Task: estimate the r2SCAN+rVV10 result for GeSiSe<sub>3</sub> (space group C2/m, monoclinic).
Answer: unit-cell volume 504.4 Å³ and number of atoms in the cell 20

Task: estimate the PET-OMat-S (machine-learned potential) result for Mn2Cu9Sb (space group P4/mmm).
Answer: unit-cell volume (Z = 1) 159.1 Å³ and volume per atom 13.26 Å³